Simulation summary

[HSE06+D3] rhombohedral Li₅SrMgBi₂Sb (R3m, no. 160): calculated direct band gap = 1.45 eV, mass density = 5.39 g/cm3, energy above the convex hull of competing phases = 13 meV per atom
[r2SCAN] orthorhombic La₂Ag₄In₅ (Immm, no. 71): L* = 83, redness (a*) = -2, b* coordinate in CIELAB colour space = 8, CIELAB chroma = 8
[r²SCAN+rVV10] rhombohedral Tl₂YInBr₆ (R3, no. 146): 5p-projected electron count per In site in the occupied bands = 0.8, 4p-projected electron count per Br site in the occupied bands = 5.4, occupied Br 4p band center relative to the valence band maximum = -2.31 eV
[linear response in r²SCAN] ullmannite-type PdSbTe: λep (r2SCAN) = 0.34
[HSE06+SOC] colquiriite-type LiCaGaF₆, electrons: Seebeck coefficient (1e+18 cm⁻³ doping, 300 K) = -427 uV/K, Seebeck coefficient (1e+19 cm⁻³ doping, 300 K) = -233 uV/K, Seebeck coefficient (1e+20 cm⁻³ doping, 300 K) = -77 uV/K
[r2SCAN] Sn3O4 (Pbam): VB1–VB2 splitting = 0.00 eV
[r²SCAN+rVV10] HoTe(100) [Fm3̄m]/BaZrO₃(100) [Pm3̄m] interface, fit 2: minimum atom–atom distance between film and substrate = 2.23 Å, interface dipole = 1.15 eV
[r²SCAN+U] orthorhombic Fe₂ScO₂(BO₃) (Pbam, no. 55): Pugh ratio (K/G) = 2.54, longitudinal acoustic velocity = 7.54 km/s, shear sound velocity = 3.83 km/s, mean sound speed = 4.29 km/s, Debye temp. = 584 K, theoretical minimum κL = 1.8 W/m-K
[r2SCAN] hexagonal SrPt₃Ga₂ (P6/mmm, no. 191): shear modulus G = 69.5 GPa, elastic modulus (E) = 179 GPa, ν = 0.29, mass density = 12.2 g/cm3, bulk modulus = 140 GPa, universal anisotropy index A^U = 0.08
[HSE06] Ga2V3O8 (C2/c): calculated bandgap = 1.84 eV
[HSE06] orthorhombic MgAlAsO (Pca2₁, no. 29): calculated bandgap = 2.09 eV
[r2SCAN] triclinic Li₆Sn₂O₇ (P1̄, no. 2): m*h (10° off [11̄1]) = 2.0 m_e, m*h (15° off [101̄]) = 4.2 m_e, m*h (18° off [110]) = 8.1 m_e
[r²SCAN+SOC] orthorhombic ScCoNi (Imma, no. 74): orbital moment per Co atom (M ∥ c) = 0.062 μ_B, orbital moment per Ni atom (M ∥ c) = 0.018 μ_B, Sc orbital magnetic moment (spin quantization axis along b) = -0.003 μ_B, Co orbital magnetic moment (spin quantization axis along b) = 0.064 μ_B, Ni orbital magnetic moment (spin quantization axis along b) = 0.014 μ_B
[r2SCAN] SrLaSn2 (Pmc21): Js = 0.046 T, spin polarization ratio at the Fermi level = -20 %
[r2SCAN] tetragonal Sr₂IrPt₃Ga₄ (P4̄m2, no. 115): 5d-projected electron count per Ir site in the occupied bands = 8.2, occupied Ir 5d band center relative to the Fermi level = -2.55 eV, 5d-projected electron count per Pt site in the occupied bands = 9.1, occupied Pt 5d band center relative to the Fermi level = -3.62 eV, 4s-projected electron count per Ga site in the occupied bands = 1.3, occupied Ga 4s band center relative to the Fermi level = -6.77 eV
[r2SCAN] monoclinic Ca₈RhAu₂ (C2/m, no. 12): electronic density of states at the Fermi level N(EF) = 0.89 per eV per atom
[HSE06] triclinic C₆H₁₀Cu₄I₄N₈S₂ (P1̄, no. 2): calculated direct band gap = 3.09 eV, calculated band gap with SOC = 2.99 eV, calculated minimum direct band gap with spin-orbit coupling = 3.00 eV
[r2SCAN] rhombohedral K₂TaTe₃O₁₂ (R3̄m, no. 166): L* = 31, redness (a*) = -2, b* coordinate in CIELAB colour space = -8, CIELAB chroma = 8
[HSE06] monoclinic IrSbAs (P2₁/c, no. 14), Ge_{As} defect: (0/-) defect level above the top of the valence band = 0.00 eV, (0/-) defect level below the bottom of the conduction band = 1.27 eV
[PBEsol] trigonal SrY₂S₃ (P3̄m1, no. 164), started as P-3m1 (form 1): ΔEf = -2.14 eV/atom
[r²SCAN+rVV10 with HSE06 band edges] Rh(111) on rhombohedral trifluoride-structured AlF₃(101̄0): n-SBH = 2.96 eV
[PBEsol] rhombohedral ordered Ga₀.₇₅Al₀.₂₅As₀.₇₅Sb₀.₂₅ (R3m, no. 160), +2.4% shear strain between [0001] and [1-100]: calculated bandgap = 0.00 eV
[r2SCAN] orthorhombic Li₆CdTl₅ (Immm, no. 71): ρλ product along the least favorable axis = 11.3 ×10⁻¹⁶ Ω m²
[r²SCAN+U] tetragonal CrMoO₄ (I4₁md, no. 109): fractional change in magnetic moment per fractional change in volume = 0.22, bulk modulus = 227 GPa